Calculated properties

Co4RhNb in F-43m, cubic by HISS => volume of the unit cell 315.7 Å³, number of formula units Z 4, volume per atom 13.15 Å³
SrMg in Pm-3m, cubic by DFT (r2SCAN) => conventional cell volume 73.92 Å³, number of formula units Z 1, volume per atom 36.96 Å³
CuBa4N3 in C2/m, monoclinic by DFT (r2SCAN) => volume of the unit cell 820.8 Å³, number of atoms in the cell 32
VLiS2 in P63/mmc, hexagonal by DFT (r2SCAN) => cell volume 119.3 Å³, number of atoms in the cell 8, volume per atom 14.91 Å³
Ru2AgKO8 in C2/m, monoclinic by DFT (r2SCAN) => conventional cell volume (24 atoms) 372.0 Å³, volume per atom 15.50 Å³
Zn2HgSTeSe in Cm, monoclinic by Stillinger-Weber (force field) => unit cell volume 603.7 Å³, number of atoms in the cell 24, volume per atom 25.16 Å³
ZnCdBeTe3 in P3m1, trigonal by hybrid DFT (HSE06) => cell volume (6 atoms) 172.2 Å³, volume per atom 28.70 Å³
Pb2CGe in Cm by DFT (PBE) => unit cell volume (24 atoms) 587.8 Å³
Zr5Ge3N in P63/mcm by DFT (r2SCAN) => cell volume V 313.4 Å³, number of formula units Z 2
Ag2SnGeTe4 in Fmm2 by vdW-DF2 => volume of the unit cell 1194 Å³, number of atoms in the cell 32
NiC4N2H8O4 in C2/m, monoclinic by rVV10 => volume of the unit cell 322.5 Å³, number of formula units Z 2
GaAgCs2Cl6 in Fm-3m, cubic by DFT (PBE) => unit cell volume 1139 Å³, number of formula units Z 4
FeScW2O6F6 in R3 by r²SCAN+U+rVV10 => unit cell volume (hexagonal axes) 634.6 Å³, number of formula units Z 3, volume per atom 13.22 Å³
Cd5S3Se2 in R3m by DFT (PBEsol) => volume of the unit cell (hexagonal axes) 784.0 Å³, number of formula units Z 3, volume per atom 26.13 Å³
HfNiS3 in R-3m, rhombohedral by r²SCAN+rVV10 => cell volume (hexagonal axes) 593.1 Å³, number of formula units Z 6
AlGa3Sb2As2 in Amm2, orthorhombic by mBEEF => volume of the conventional unit cell 412.7 Å³, number of formula units Z 2, volume per atom 25.80 Å³
InAuNi2 in P6mm, hexagonal by PET-OMat-S (machine-learned potential) => volume of the conventional unit cell 200.1 Å³, number of atoms in the cell 12
CaSc2Cu4Si4 in Immm by DFT (r2SCAN) => cell volume (Z = 2) 343.6 Å³
GaAlCl6 in C2, monoclinic by PBE+D3(BJ) => unit cell volume 365.1 Å³, number of formula units Z 2, volume per atom 22.82 Å³
CuCaO2 in C2/m, monoclinic by r²SCAN+U => unit cell volume (8 atoms) 97.12 Å³
Sc3SbO7 in Cmcm, orthorhombic by hybrid DFT (HSE06) => unit cell volume (44 atoms) 500.7 Å³, volume per atom 11.38 Å³
TlO4N in Aem2, orthorhombic by rev-vdW-DF2 => volume of the conventional unit cell (Z = 4) 347.8 Å³, volume per atom 14.49 Å³
Be7HgS5Se3 in P3m1, trigonal by DFT (PBEsol) => unit cell volume 261.2 Å³, number of formula units Z 1, volume per atom 16.33 Å³
wurtzite MgO by DFT (r2SCAN) => volume of the conventional unit cell (Z = 2) 47.14 Å³
CuSrTeF in P4/nmm, tetragonal by PBEsol+D3 => unit-cell volume 156.5 Å³, number of formula units Z 2
Al8Fe4Dy in I4/mmm, tetragonal by DFT (r2SCAN) => unit-cell volume (Z = 2) 377.5 Å³
ZrP5 in P21/m, monoclinic by DFT (r2SCAN) => volume of the unit cell (12 atoms) 217.6 Å³
Co2Y3Si3 in Cmcm, orthorhombic by DFT (r2SCAN) => volume of the unit cell 584.3 Å³, number of atoms in the cell 32
Rb4Sc14Se14S7 in R3 by DFT (r2SCAN) => unit cell volume (hexagonal axes, 117 atoms) 3003 Å³
Rb3Au3As2 in R-3m by DFT (r2SCAN) => cell volume (hexagonal axes) 729.1 Å³, number of atoms in the cell 24, volume per atom 30.38 Å³
AlPGeS in P3m1, trigonal by optB88-vdW => unit-cell volume 89.52 Å³, number of atoms in the cell 4
BaAs in P-6m2 by SG4 => cell volume (4 atoms) 138.6 Å³